First-principles data

We ran DFT-LDA on the PdNiGeSi(010) surface (Pmn2<sub>1</sub>) (d<sub>slab</sub> = 5.5 Å) and found that its surface energy is 1.69 J m-2.

We ran r2SCAN meta-GGA on the IrPtSi<sub>3</sub>(210) surface (Pnma) and found that its surface energy is 1.41 J m-2.